Simulation summary

Ge3Te2S (space group No. 156) was studied in GGA-PBE, where its magnetic moment equals 0.00 μB/formula unit.
TaN (space group P-62m) was studied in r²SCAN, where its magnetic moment equals 0.00 μB per formula unit.
Within r²SCAN, KBeSbF6 (space group No. 4) is found to have a magnetic moment per formula unit of 0.00 μB.
Within HSE, Li2BaY2Sc2Te6 (space group No. 166) is found to have a total magnetic moment of 0.00 μB per formula unit.
CaCuBi (space group No. 186) was studied in HSE, where its magnetic moment equals 0.00 μB per formula unit.
Within optB88-vdW, MnGe2SeTe2 (space group Immm) (remark: not the ground state) is found to have a magnetic moment per formula unit of 5.00 μB.
Within GGA-PBEsol, MnPd5Si (space group No. 123) (remark: other calculations of this phase find no net moment) is found to have a total spin moment of 3.99 μB per formula unit.
Within vdW-DF3-opt2, ZnMn2O4 (space group I41/amd) (remark: in its own antiferromagnetic order) is found to have a net moment of 0.00 μB/formula unit.
Co4Pt5 (space group I4/mmm) was studied in r²SCAN, where its magnetic moment equals 9.46 μB per formula unit.
Within GGA-PBEsol, Fe2Co2Al3Si (space group No. 99) (remark: doubtful) is found to have a magnetic moment per formula unit of 0.36 μB.
Within r²SCAN, TbPd2Ge2 (space group I4/mmm) (remark: 4f moments left out) is found to have a M_tot of 0.00 μB per formula unit.
Within M11, MgMnCl4 (space group No. 10) (remark: other calculations of this phase find no net moment) is found to have a magnetic moment of 5.00 μB per formula unit.
Co2GaGe (space group No. 225) was studied in optPBE-vdW, where its magnetic moment per formula unit equals 1.20 μB.
Within r2SCAN+U+rVV10, molybdenum triiodide (space group No. 148) is found to have a net moment per formula unit of 3.0 μB.
Within r²SCAN, Sn3S13 (space group Cm) is found to have a total magnetic moment per formula unit of 0.00 μB.
Cr2Rh3 (space group No. 139) was studied in GGA-PBEsol (remark: other calculations of this phase find no net moment), where its total magnetic moment per formula unit equals 4.13 μB.
langbeinite-type Ba2Zr2Si3O12 was studied in r²SCAN, where its net magnetic moment equals 0.00 μB/formula unit.
HfW6O12 (space group No. 148) was studied in r²SCAN, where its magnetic moment equals 0.00 μB/formula unit.
Within r2SCAN+rVV10, CsAg5TeS2 (space group No. 123) is found to have a magnetic moment of 0.00 μB per formula unit.
Within GGA-PBEsol, La3Al (space group I4/mmm) is found to have a total magnetic moment per formula unit of 0.00 μB.
Within r2SCAN+rVV10, Ba2MgCd3Bi4 (space group No. 115) is found to have a total spin moment per formula unit of 0.00 μB.
Within rev-vdW-DF2, LuOCl (space group R-3m) is found to have a magnetic moment of 0.00 μB per formula unit.
Within GGA-PBE, NaCuZnS2 (space group No. 156) is found to have a total magnetic moment of 0.00 μB per formula unit.
Within GGA-PBE, FeBe5 (space group No. 216) is found to have a magnetic moment per formula unit of 1.47 μB.